## Cs2LiNbS4 (space group Fddd)
r2SCAN+rVV10 results
formation enthalpy: -1.48 eV/atom

## AuAg4 (space group Immm)
DFT (r2SCAN) results
formation enthalpy: -0.04 eV/atom

## CuSnPAs (space group I212121)
DFT (r2SCAN) results
remark: doubtful: it includes the strain energy of another functional's geometry
formation enthalpy: -0.04 eV/atom

## MgCd3S2Se2 (space group R3m)
hybrid DFT (HSE06) results
formation enthalpy: -0.92 eV/atom

## Zr2Ti4CuAgN2 (space group I4/mmm)
r2SCAN+D3(BJ)+SOC results
formation enthalpy: -0.87 eV/atom

## tetragonal La2CoO4 (space group I4/mmm)
DFT (PBEsol) results
remark: doubtful
formation enthalpy: -2.73 eV/atom

## CuAu2Ga2 (space group Cmc21)
DFT (r2SCAN) results
formation enthalpy: -0.13 eV/atom

## Co5CuGa6 (space group P2/m)
DFT (r2SCAN) results
formation enthalpy: -0.15 eV/atom